Computed values

tetragonal Lu1 O4 Ta1 (#115) by MACE-MPA-0 (machine-learned potential) => unit-cell volume 66.96 Å³, number of atoms in the cell 6
Cs4Sn2(O2)F10 (C2/m) by r2SCAN+rVV10 => unit cell volume (Z = 2) 781.9 Å³
tetragonal Ba1 La4 O10 Sr1 Zn2 (#97) by SevenNet-l3i5+D3(BJ) (machine-learned potential) => cell volume V 541.1 Å³, number of formula units Z 2, volume per atom 15.03 Å³
hexagonal Li1 S1 (#189) by PW91 => volume of the conventional unit cell (12 atoms) 209.0 Å³, volume per atom 17.42 Å³
hexagonal O2 Rb1 Sc1 (#194) by MACE-MPA-0 (machine-learned potential) => unit cell volume 135.5 Å³, number of formula units Z 2
cubic Al1 Cu4 Hf1 (#216) by r²SCAN => unit cell volume (Z = 4) 325.9 Å³
trigonal Mg6 S5 Te1 (#156) by GGA-PBE => unit cell volume (Z = 1) 296.0 Å³
KNb3O3 (Pm-3m) by r²SCAN => unit cell volume (Z = 1) 90.51 Å³